Simulation summary

Formula  Space group  Case  Method  Result
MgLaSi2  I41/amd, no. 141  substitutional zirconium on the lanthanum site, 1 in 8  r2SCAN  electronic density of states near the Fermi level (within about 0.4 eV) 0.273 states/eV per atom
Ca3AuIn3Ge2  P31m, no. 157  neutral vacancy on the germanium sublattice, 27-atom cell  HSE06  electronic density of states near the Fermi level (within about 0.4 eV) 0.204 states/eV per atom
Zr2VRe  R-3m, no. 166  -  v2-sregTM  electronic density of states near the Fermi level (within about 0.4 eV) 0.779 states/eV per atom; largest on-site spin moment 2.047 Bohr magnetons
TlCdSb  Pnma, no. 62  -  PBEsol  electronic density of states near the Fermi level (within about 0.4 eV) 0.162 states/eV per atom